First-principles data

## Yb5Sn3 (I4/mcm, No. 140)
DFT-r2SCAN results
magnetic moment: 0.02 μB per atom